Computed values

r2SCAN predicts that TlSrF5 in C2/c has a mean force-constant self-term for Tl of 269 N/m, a mean force-constant self-term for Sr of 104 N/m and a mean force-constant self-term for F of 90 N/m.
r2SCAN gives EuIrGe2 in Cmcm a mean force-constant self-term for Eu of 71 N/m, a mean force-constant self-term for Ir of 197 N/m and a mean force-constant self-term for Ge of 129 N/m.
r2SCAN+U gives Cs₂F₆KMn in I4/mmm a mean force-constant self-term for Cs of 34 N/m, a mean force-constant self-term for K of 62 N/m, a mean force-constant self-term for Mn of 405 N/m and a mean force-constant self-term for F of 85 N/m.
r2SCAN predicts that Ni₁₆Si₇Ta₆ G phase has a mean force-constant self-term for Ta of 179 N/m, a mean force-constant self-term for Ni of 188 N/m and a mean force-constant self-term for Si of 222 N/m.